DFT results

Ba2Co2Zn (R-3m) by r²SCAN (remark: another spin order may be lower) => total magnetic moment 3.73 μB per formula unit
MgRhB (P-62m) by GGA-PBE => total magnetic moment 0.00 μB/formula unit